formula & symmetry & functional & result \\
\hline
Mo2MnSnN & P4/mmm & DFT-r2SCAN & nearest neighbours (Mn–N) 1.98 Å; nearest neighbours (Mo–N) 2.10 Å; nearest neighbours (Mo–Sn) 2.89 Å \\
KCeTiO4 & P4/nmm, no. 129 & r2SCAN+U & nearest neighbours (Ti–O) 1.75 Å; nearest neighbours (Ce–O) 2.32 Å; nearest neighbours (K–O) 2.72 Å \\
Ba5IrBi2 & Pnma, no. 62 & r2SCAN+rVV10 & nearest neighbours (Ba–Ir) 2.98 Å; nearest neighbours (Ba–Bi) 3.54 Å \\
Rb3LaV2O8 & P21/m, no. 11 & DFT-r2SCAN & nearest neighbours (V–O) 1.68 Å; nearest neighbours (La–O) 2.40 Å; nearest neighbours (Rb–O) 2.73 Å \\
Sc4Au5In & P4/mmm, no. 123 & DFT-r2SCAN & nearest neighbours (Sc–Au) 2.83 Å; nearest neighbours (Au–In) 3.04 Å \\
NbMnRuRh & F-43m, no. 216 & DFT-r2SCAN & nearest neighbours (Mn–Ru) 2.69 Å; nearest neighbours (Nb–Rh) 2.69 Å; nearest neighbours (Nb–Ru) 2.69 Å \\
CsRb2UBr6 & P21/c, no. 14 & r2SCAN+U & nearest neighbours (U–Br) 2.92 Å; nearest neighbours (Rb–Br) 3.44 Å; nearest neighbours (Cs–Br) 3.49 Å \\
Ag3Mg2RuO6 & C2/m & DFT-r2SCAN & nearest neighbours (Ru–O) 1.97 Å; nearest neighbours (Mg–O) 2.08 Å; nearest neighbours (Ag–O) 2.41 Å \\
Ba3Fe2Ge4O14 & C2 & r2SCAN+U & nearest neighbours (Ge–O) 1.71 Å; nearest neighbours (Fe–O) 1.84 Å; nearest neighbours (Ba–O) 2.58 Å \\
La3Pt2CuIn3 & P-62m, no. 189 & DFT-r2SCAN & nearest neighbours (Cu–In) 2.76 Å; nearest neighbours (Pt–In) 3.03 Å; nearest neighbours (La–Pt) 3.10 Å \\
Pd3Au3In & R-3m & DFT-r2SCAN & nearest neighbours (Pd–Au) 2.74 Å; nearest neighbours (Pd–In) 2.74 Å \\
Pu2NiSb4 & P-4m2 & r2SCAN+rVV10 & nearest neighbours (Ni–Sb) 2.50 Å; nearest neighbours (Pu–Ni) 3.03 Å; nearest neighbours (Sb–Sb) 3.05 Å \\
TiNb2P & Cmcm, no. 63 & DFT-r2SCAN & nearest neighbours (Nb–P) 2.53 Å; nearest neighbours (Ti–P) 2.63 Å \\
K2Cu2TiTe4 & C222 & r2SCAN+rVV10 & nearest neighbours (Cu–Te) 2.60 Å; nearest neighbours (Ti–Te) 2.61 Å; nearest neighbours (K–Te) 3.65 Å \\
Cu2Ga2TeSe3 & C2 & DFT-r2SCAN & nearest neighbours (Cu–Se) 2.41 Å; nearest neighbours (Ga–Se) 2.44 Å; nearest neighbours (Cu–Te) 2.55 Å \\
Cs3La2DySe6 & C2/m, no. 12 & r2SCAN+rVV10 & nearest neighbours (Dy–Se) 2.90 Å; nearest neighbours (La–Se) 3.02 Å; nearest neighbours (Cs–Se) 3.57 Å \\
RbLaPuBr6 & P-31c, no. 163 & r2SCAN+U & nearest neighbours (La–Br) 2.96 Å; nearest neighbours (Pu–Br) 3.02 Å; nearest neighbours (Rb–Br) 3.46 Å \\
Li2SnVBr6 & R3, no. 146 & r2SCAN+U+rVV10 & nearest neighbours (Li–Br) 2.64 Å; nearest neighbours (V–Br) 2.65 Å; nearest neighbours (Sn–Br) 2.93 Å \\
NaAgGeBr4 & Imma & r2SCAN+rVV10 & nearest neighbours (Ag–Br) 2.65 Å; nearest neighbours (Ge–Br) 2.78 Å; nearest neighbours (Na–Br) 2.87 Å \\
BaAl2Ge2O8 & P21/c, no. 14 & DFT-r2SCAN & nearest neighbours (Al–O) 1.73 Å; nearest neighbours (Ge–O) 1.73 Å; nearest neighbours (Ba–O) 2.75 Å \\
Sr2Ag3AlSn4 & P-4m2, no. 115 & DFT-r2SCAN & nearest neighbours (Ag–Sn) 2.71 Å; nearest neighbours (Al–Sn) 2.81 Å; nearest neighbours (Sr–Ag) 3.47 Å \\
Ca2MgSn5 & Pbam, no. 55 & DFT-r2SCAN & nearest neighbours (Mg–Sn) 3.20 Å; nearest neighbours (Ca–Sn) 3.28 Å \\
SrMnPdAs2 & I-4m2, no. 119 & DFT-r2SCAN & nearest neighbours (Mn–As) 2.54 Å; nearest neighbours (Pd–As) 2.54 Å; nearest neighbours (Sr–As) 3.34 Å \\
Th(CO3)2 & C2/c, no. 15 & DFT-r2SCAN & nearest neighbours (C–O) 1.25 Å; nearest neighbours (Th–O) 2.39 Å \\
Ca4IrIn & C2/c & DFT-r2SCAN & nearest neighbours (Ca–Ir) 2.88 Å; nearest neighbours (Ca–In) 3.29 Å \\
Cs3TmBi2Se6 & C2/m, no. 12 & r2SCAN+rVV10 & nearest neighbours (Tm–Se) 2.85 Å; nearest neighbours (Bi–Se) 2.96 Å; nearest neighbours (Cs–Se) 3.54 Å \\
Ag2HgSiS4 & Pmn21 & DFT-r2SCAN & nearest neighbours (Si–S) 2.13 Å; nearest neighbours (Ag–S) 2.52 Å; nearest neighbours (Hg–S) 2.54 Å \\
In2GaSn & P4/mmm, no. 123 & DFT-r2SCAN & nearest neighbours (Ga–Sn) 3.09 Å; nearest neighbours (In–In) 3.09 Å \\
SrCa2PuTe4 & P2/m, no. 10 & r2SCAN+rVV10 & nearest neighbours (Ca–Te) 3.16 Å; nearest neighbours (Pu–Te) 3.22 Å; nearest neighbours (Sr–Te) 3.27 Å \\
Ba8Si6Bi & Pbcn, no. 60 & DFT-r2SCAN & nearest neighbours (Si–Si) 2.38 Å; nearest neighbours (Ba–Si) 3.26 Å; nearest neighbours (Ba–Bi) 3.64 Å \\
V2Ru3Si2 & R3m, no. 160 & DFT-r2SCAN & nearest neighbours (V–Ru) 2.39 Å; nearest neighbours (Ru–Si) 2.43 Å \\
hexagonal mercury oxide & - & r2SCAN+rVV10 & nearest neighbours (Hg–O) 2.04 Å \\